Computed values

Within DFT-r2SCAN, K2Sn2O3 in R32 is found to have a magnetic moment of 0.00 μB/formula unit.

Sc3CH3F8 in Cm was studied in DFT-r2SCAN, where its net magnetic moment equals 0.00 μB per formula unit.

Within DFT-PBEsol, MnCoF6 in R-3 is found to have a net magnetic moment of 0.00 μB per formula unit.

CoPt2 in I41/amd was studied in DFT-PBEsol (remark: another spin order may be lower), where its net moment m per formula unit equals 2.50 Bohr magnetons.

Within DFT-r2SCAN, WCo3 in P-6m2 is found to have a total spin moment per formula unit of 0.00 μB.

Within DFT-r2SCAN, α-quartz-type BAsO4 is found to have a magnetic moment of 0.00 μB per formula unit.

Within AM05, Pt4Mn3Fe in I4/mmm (remark: not the ground state) is found to have a total magnetic moment per formula unit of 15.20 μB.

Au2CoIn in P3m1 was studied in DFT-PBEsol (remark: another spin order may be lower), where its total spin moment per formula unit equals 1.50 μB.